First-principles data

MoReS₄ (space group Pmmn, no. 59) / PBE+D3(BJ) / unit cell volume: 204.4 Å³ / number of atoms in the cell: 12
Hf₂SnSiO₈ (space group I-4m2, no. 119) / MACE-MPA-0 (machine-learned potential) / unit cell volume: 294.6 Å³ / number of formula units Z: 2 / volume per atom: 12.28 Å³